Computed values

| compound | space group | theory | wavelength of the reflectance dip [nm] | reflectance R(λ_dip) [%] |
|---|---|---|---|---|
| LaNiIrGa2 | P4/nmm | r2SCAN meta-GGA | 660 | 51 |
| Sc2ZrNbN4 | P2/m | r2SCAN meta-GGA | 390 | 15 |
| Pt3Rh3Mo2 | Pm | r2SCAN meta-GGA | 660 | 63 |
| Ag2PtLa3 | Cmmm | r2SCAN meta-GGA | 600 | 48 |